Computed values

Crystal & Space group & System & Method & Surface energy per unit area [J/m^2] \\
\hline
Sr$_6$Te$_3$SeS$_2$(010) & C2/m & top layer Sr$_2$TeS, then Sr$_2$TeSe & r2SCAN+rVV10 & 0.83 \\